Simulation summary

| Compound | Symmetry | Case | Functional | Result |
|---|---|---|---|---|
| BiSbSiO6 | P312 | (20-21) surface | r2SCAN | surface energy 0.98 J m-2 |
| Bi2Se3O10 | C2/c, No. 15 | carbon substitutional on oxygen, 8f site at (0.02, 0.23, 0.93) | HSE06 | (2+/0) transition level above the valence band 2.65 eV; (2+/0) transition level below the conduction band 2.34 eV |
| C21H15NO3 | P-1, No. 2 | - | r2SCAN+rVV10 | formation energy per atom -0.13 eV/atom |
| GeSi9 | R3m | - | PBEsol | hole eff. mass (directional harmonic avg.) 0.206 m_e; polycrystalline shear modulus in the Voigt-Reuss-Hill approximation 60.66 GPa; Young's modulus (Voigt–Reuss–Hill average) 149.0 GPa; c11 179.7 GPa; c12 51.81 GPa |
| PbNi6Y12 | Im-3, No. 204 | (411) facet | r2SCAN | surface energy 1.24 J m-2 |
| AlV2 | Cmcm, No. 63 | under biaxial strain of +1% in the (010) plane | PBEsol | lowest zone-center optical phonon frequency (negative if imaginary) 149.9 cm-1 |
| Zn3Cu2Mg4 | C2/m, No. 12 | - | r2SCAN | absorption cross section per particle volume (C_abs/V) for a small sphere immersed in water, 400 to 700 nm 10 μm²/μm³; absorption cross section per particle volume (C_abs/V) for a small sphere immersed in water, 700 to 1350 nm 3.3 μm²/μm³ |
| Ir4La2Ge3As | P-4m2, No. 115 | - | r2SCAN | density of states at the Fermi level 0.36 per eV per atom |